Calculated properties

Formula, Space group, Functional, Reflectance (λ = 450 nm) [%], Reflectance (λ = 550 nm) [%], Reflectance (λ = 633 nm) [%], Reflectance (λ = 650 nm) [%]
Ba2AgZn, "P4/mmm, no. 123", r2SCAN meta-GGA, 49, 36, 41, 46